Calculated properties

hexagonal Y<sub>2</sub>PtSi<sub>3</sub> (space group #191), (0001) slab, top layer 2 Y, then PtSi<sub>3</sub> and, on the other side, top layer PtSi<sub>3</sub>, then 2 Y by DFT (r2SCAN) → mean surface excess energy per unit area 1.83 J/m², directionally averaged mean tensile surface stress f 0.5 N/m
orthorhombic ScMg<sub>5</sub>In<sub>2</sub> (space group #38), (0 1 1) slab, top layer MgIn, then ScMg and, on the other side, top layer MgIn, then 2 Mg by DFT (r2SCAN) → mean surface excess energy per unit area 0.79 J/m², directionally averaged mean tensile surface stress f 0.6 N/m
Y4Co2InGe4 (space group C2/m), (100) surface, ending in In over Ge and, on the other side, ending in Ge over Y by DFT (r2SCAN) → mean surface excess energy per unit area 1.20 J/m², directionally averaged mean tensile surface stress f 0.4 N/m
3R-MoSe<sub>2</sub>, (0001) slab, top layer Se, then Mo by r²SCAN+rVV10 → mean surface excess energy per unit area 0.19 J/m², cleavage energy 23.7 meV/Å^2, directionally averaged mean tensile surface stress f 0.1 N/m
luzonite-type InGa<sub>3</sub>As<sub>4</sub>, (2 1 0) slab, top layer As, then InGa and, on the other side, top layer As, then 2 Ga by r²SCAN+rVV10 → mean surface excess energy per unit area 1.02 J/m², directionally averaged mean tensile surface stress f 1.8 N/m
monoclinic Co<sub>2</sub>Pt (space group #12), (0 0 1) slab, top layer Co, then Pt and, on the other side, top layer Pt, then Co by DFT (r2SCAN) → mean surface excess energy per unit area 2.16 J/m², directionally averaged mean tensile surface stress f 2.0 N/m
cubic YScAl<sub>4</sub> (space group #216), (1 0 0) slab, top layer 2 Al, then Y and, on the other side, top layer Sc, then 2 Al by DFT (r2SCAN) → mean surface excess energy per unit area 1.59 J/m², directionally averaged mean tensile surface stress f 1.3 N/m
rhombohedral AgMn<sub>3</sub>Cr<sub>8</sub>S<sub>16</sub> (space group #160), (10-14) slab, top layer 4 S, then 4 Cr, 4 S and 2 Mn and, on the other side, top layer AgMn, then 4 S and Cr<sub>4</sub>S<sub>4</sub> by DFT (r2SCAN) → mean surface excess energy per unit area 0.74 J/m², directionally averaged mean tensile surface stress f 0.4 N/m
tetragonal Nb<sub>4</sub>FeP (space group #124), (1 1 0) slab, top layer 1.5 Nb (out of 2 Nb), then Nb and, on the other side, top layer 0.5 Nb (out of 2 Nb), then Nb by DFT (r2SCAN) → mean surface excess energy per unit area 2.72 J/m², directionally averaged mean tensile surface stress f 0.2 N/m
tetragonal Sc<sub>2</sub>CuAu<sub>3</sub> (space group #99), (0 0 1) slab, top layer Au, then Sc by DFT (r2SCAN) → mean surface excess energy per unit area 1.55 J/m², directionally averaged mean tensile surface stress f 1.9 N/m
tetragonal ZrAu<sub>2</sub> (space group #139), (1 0 1) slab, top layer half a layer of Au, then Zr and, on the other side, top layer half a layer of Au, then Au by DFT (r2SCAN) → mean surface excess energy per unit area 1.77 J/m², directionally averaged mean tensile surface stress f 1.1 N/m
TmNi4Au (space group F-43m), (1 1 1)-oriented surface, outermost layer Au, subsurface Ni and, on the other side, outermost layer 3 Ni, subsurface Tm by DFT (r2SCAN) → mean surface excess energy per unit area 1.90 J/m², directionally averaged mean tensile surface stress f 1.0 N/m
Eu3Al2As4 (space group C2/c), (001) surface, ending in Eu over Al and, on the other side, ending in Al over As by r²SCAN+rVV10 → mean surface excess energy per unit area 0.83 J/m², directionally averaged mean tensile surface stress f 0.7 N/m
hexagonal PrNi<sub>5</sub> (space group #191), (10-11) slab, top layer half a layer of Ni, then Ni and Ni and, on the other side, top layer half a layer of Ni, then PrNi<sub>2</sub> by DFT (r2SCAN) → mean surface excess energy per unit area 2.01 J/m², directionally averaged mean tensile surface stress f 1.6 N/m
tetragonal BaCu<sub>6</sub>As<sub>2</sub> (space group #123), (1 0 1) slab, top layer half a layer of As, then Cu by DFT (r2SCAN) → mean surface excess energy per unit area 0.99 J/m², directionally averaged mean tensile surface stress f 0.9 N/m
Y3Rh2AgIn3 (space group P-62m), (11-21) surface, ending in Ag over In and, on the other side, ending in 2 Rh over 2 Y by DFT (r2SCAN) → mean surface excess energy per unit area 1.06 J/m², directionally averaged mean tensile surface stress f 1.0 N/m
rhombohedral CaIr<sub>3</sub>Si<sub>7</sub> (space group #167), (11-23) slab, top layer Si, then Ca and, on the other side, top layer Si, then 2 Si by DFT (r2SCAN) → mean surface excess energy per unit area 1.51 J/m², directionally averaged mean tensile surface stress f 1.9 N/m
monoclinic ScTi<sub>5</sub>N<sub>4</sub> (space group #12), (1 0 0) slab, top layer Ti, then TiN and, on the other side, top layer ScTiN<sub>2</sub>, then Ti by DFT (r2SCAN) → mean surface excess energy per unit area 1.70 J/m², directionally averaged mean tensile surface stress f 3.5 N/m
tetragonal NbN (space group #109), (0 0 1) slab, top layer N, then Nb and, on the other side, top layer Nb, then N by DFT (r2SCAN) → mean surface excess energy per unit area 2.64 J/m², directionally averaged mean tensile surface stress f 4.5 N/m
hexagonal EuAu<sub>3</sub>(CN)<sub>6</sub>·3H<sub>2</sub>O (space group #193), (10-11) slab, top layer H (out of EuCHO), then H, half a layer of N, O (out of NO), half a layer of C, 0.5 Au (out of 3 Au), half a layer of C, N (out of NO), half a layer of N, H, H (out of CH), EuCO (out of EuCHO), H, H, NO (out of N<sub>2</sub>O) and C and, on the other side, top layer N (out of N<sub>2</sub>O), then H (out of EuCHO), C (out of CH), H, half a layer of N, O (out of NO), half a layer of C, N, C, 2.5 Au (out of 3 Au), C, N, half a layer of C, N (out of NO), half a layer of N, H, CH, EuCO (out of EuCHO) and H by r²SCAN+rVV10 → mean surface excess energy per unit area 0.48 J/m², directionally averaged mean tensile surface stress f 0.3 N/m
langasite-type Sr<sub>3</sub>Al<sub>3</sub>TaSi<sub>2</sub>O<sub>14</sub>, (11-20) slab, top layer 2 Sr, then 2 O and, on the other side, top layer Al, then 2 O by DFT (r2SCAN) → mean surface excess energy per unit area 1.58 J/m², directionally averaged mean tensile surface stress f -0.3 N/m
tetragonal Be<sub>2</sub>GeSiN<sub>4</sub> (space group #82), (1 1 0) slab, top layer BeSiN<sub>2</sub>, then BeGeN<sub>2</sub> and, on the other side, top layer BeGeN<sub>2</sub>, then BeSiN<sub>2</sub> by DFT (r2SCAN) → mean surface excess energy per unit area 2.51 J/m², occupied surface-state energy relative to the VBM 0.58 eV, offset of the empty surface band minimum below the bulk CBM 0.95 eV, directionally averaged mean tensile surface stress f -0.5 N/m
tetragonal La<sub>2</sub>Cu<sub>2</sub>In (space group #127), (1 1 0) slab, top layer La, then 2 In and, on the other side, top layer Cu, then La<sub>2</sub>Cu<sub>2</sub> by DFT (r2SCAN) → mean surface excess energy per unit area 1.05 J/m², directionally averaged mean tensile surface stress f 0.9 N/m
rhombohedral SrSc<sub>3</sub>(BO<sub>3</sub>)<sub>4</sub> (space group #155), (10-11) slab, top layer half a layer of O, then O and Sc and, on the other side, top layer half a layer of O, then O and O by DFT (r2SCAN) → mean surface excess energy per unit area 0.66 J/m², directionally averaged mean tensile surface stress f 1.4 N/m